## GaAlAs$_{2}$ in P2/m, on the lattice of GaAlP2
r²SCAN results
mean nearest-neighbor separation: 2.373 Å
average As-site bond length (4 nearest neighbors): 2.376 Å